Computed values

We ran DFT-r2SCAN on CeCaRb₂O₄ (#10) and found that its average Rb Bader charge is 0.81 e, its average Ca Bader charge is 1.56 e, its average Ce Bader charge is 2.26 e and its average O Bader charge is -1.36 e. We ran DFT-HSE06 on MnBiRbTe₃ (#11) and found that its theoretical direct band gap is 2.11 eV and its theoretical band gap in the presence of spin-orbit coupling is 1.29 eV. When a neutral Sc vacancy in Sc3P2 (Pnma) (site 4c at 0.36 0.25 0.93, Sc-rich) is calculated with DFT-r2SCAN, the defect formation energy is 2.1 eV. When Ni7Mn23O40 (C2) is calculated with r2SCAN+U, the theoretical band gap Eg is 0.7 eV. We ran r2SCAN with HSE06 band edges on a Pt₂Ge/Ge (100) Schottky contact and found that its electron injection barrier is 0.72 eV and its hole injection barrier is -0.07 eV. When MoWZrTa (#99) is calculated with SCAN+rVV10, the atomic volume is 17 A^3/atom. We ran DFT-r2SCAN on BaSr4Ca15 (P4/mmm) and found that its net spin moment is 0.0 μB per atom. We ran GFN1-xTB (tight binding) on Al4NPAs2 (Pm) (on the lattice of Ga4NPAs2) and found that its lowest zone-centre optic mode frequency (negative when imaginary) is 62.46 cm^-1.